Simulation summary

r2SCAN meta-GGA predicts that Cs5Ac2F12 (C2/m) has a minimum Ac–F interatomic distance of 2.44 Å, a NN F–F separation of 2.55 Å and a minimum Cs–F interatomic distance of 2.88 Å.
r2SCAN+rVV10 gives cubic SrN2O6(100) with a L12 CuAu3(100) overlayer a shortest nearest-neighbor distance across the interface of 2.07 Å and an interface dipole of 0.11 eV.
DD-r2SCANH with spin-orbit coupling predicts that HgZnSnGeP4 (I-4) has a calculated band-gap energy of 1.4 eV.
r2SCAN meta-GGA predicts that Ca4SnS5 (I4) (300 K) has a wavenumber below which vibrational modes carry 50% of the heat current of 68 cm^-1 and a wavenumber below which vibrational modes carry 90% of the heat current of 204 cm^-1.
rev-vdW-DF2 predicts that Mg2Ga2S5 (C2/m) has an average volume per atom of 20 Å^3/atom.
r2SCAN shifted to the HSE06 gap gives K2Au(HF2)F4 (P-1) a direct-transition absorption onset at α = 1 × 10⁴ cm⁻¹ of 4.91 eV, a calculated absorption threshold measured from the band-gap energy of 0.18 eV, a direct-transition absorption onset at α = 10 × 10⁴ cm⁻¹ of 5.91 eV, a direct absorption coefficient at 589 nm of 0.00 per μm and a maximum theoretical PV efficiency for a 0.5-micrometer-thick absorber (direct absorption only) of 0.0 %.
r2SCAN with HSE06 band edges predicts that interstitial H (H_i) in cubic perovskite strontium metasilicate (growth conditions most conducive to defect formation) (remark: further charges may be stable) has a defect formation energy with E_F halfway between the VBM and CBM of 1.90 eV.
HSE06 hybrid DFT predicts that CaAl2Se4 (I-4) has a minimum optical phonon frequency ω_min at the Γ point (imaginary modes negative) of 74.13 cm^-1.
r2SCAN meta-GGA gives Ca2GaGeN (P2_1/m) (300 K) a wavenumber below which vibrational modes carry 50% of the heat current of 49 cm^-1 and a wavenumber below which vibrational modes carry 90% of the heat current of 117 cm^-1.
r2SCAN+rVV10 gives C6H12F6O8S4Sr (C2/c) a calculated band-gap energy of 5.8 eV.
r2SCAN meta-GGA gives TiMnIrCu (P4_2/mmc) (remark: doubtful) a bulk modulus B of 173 GPa.
r2SCAN meta-GGA gives Cu2RhSe2S (C2/m) an average QTAIM atomic volume of Cu of 13.2 Å³, an average QTAIM atomic volume of Rh of 14.9 Å³, an average QTAIM atomic volume of Se of 23.3 Å³ and an average QTAIM atomic volume of S of 22.0 Å³.
HSE06 hybrid DFT predicts that GaAl4P2As3 (I-4m2) has a calculated band-gap energy of 2.2 eV.
r2SCAN meta-GGA gives Mg8Al3 (P-1) a second-order elastic constant C24 of -5.0 GPa, a second-order elastic constant C25 of -4.0 GPa, a second-order elastic constant C26 of 1.3 GPa, a second-order elastic constant C34 of -2.1 GPa, a second-order elastic constant C35 of 1.5 GPa and a second-order elastic constant C36 of 0.5 GPa.
DFT (PBEsol) predicts that Hg6MgS2Se5 (R3m) has a minimum optical phonon frequency ω_min at the Γ point (imaginary modes negative) of 14.22 cm^-1.
WC gives SrSn3Se4 (Cmmm) (on the lattice of CaSn3Se4) a calculated band-gap energy of 0.0 eV.
r2SCAN meta-GGA predicts that Fe3NiAl4 (P4/mmm) has a modulus of rigidity (G) of 81.3 GPa, an E-modulus of 205 GPa, a Poisson's ratio ν of 0.26, a calculated density of 5.52 g cm⁻³, a bulk modulus of elasticity of 143 GPa and an A^U of 1.3.
r2SCAN meta-GGA predicts that MnCr2Se4 (Fd-3m) has an onset of opposite-spin states below the top of the valence band of 1.05 eV and an E_CBM(opposite spin) − E_CBM of 0.52 eV.
PBE0 gives Cl on O's site next to Si on Zr's site in monoclinic ZrO2 (P21/c) (remark: Cl_O–Si_Zr(+5) can rearrange into a lower defect; Cl_O–Si_Zr(+5) may not be converged; the host may rearrange around Cl_O–Si_Zr(+3); the host may rearrange around Cl_O–Si_Zr(+5)) an ε(5+/3+) − E_v of 0.62 eV.
OFR2 gives Nb5Pd (P4/mmm) an enthalpy of formation of -0.1 eV per atom.
r2SCAN meta-GGA gives La2PdPt4Si3 (P-4m2) a real part of the relative permittivity at 633 nm of 0.42 and an imaginary permittivity ε″ at 633 nm of 15.
r2SCAN meta-GGA predicts that TiNb2Pb (P4_2/mmc) has a calculated density of 9.623 g cm⁻³, an average nearest-neighbour interatomic distance of 2.742 Å, a length of lattice vector a of 5.324 Å, a unit-cell parameter c of 5.367 Å and an average nearest-neighbor distance at the 12-coordinate Pb site of 2.984 Å.
r2SCAN+rVV10 predicts that TaS3 (tantalum trisulphide) (P2_1/m) (300 K) has an a-axis κ_ph within one 100 nm crystallite of 1.3 W/mK, a lattice contribution to the thermal conductivity along b within one grain of size 100 nm of 6.6 W/mK and a c-axis lattice thermal conductivity of a single 100 nm grain of 1.3 W/mK.
r2SCAN+rVV10 gives K3Y2CrSe6 (C2/m) an electron effective mass m_n* (density of states) of 3.4 m₀, a N_C (300 K) of 1.6e+20 cm⁻³, a ΔE to next CB (same spin) of 0.00 eV, a ΔE from CBM to opposite-spin CBM of 0.57 eV, a hole eff. mass of 0.88 m₀ and a valence band DOS mass of 1.0 m₀.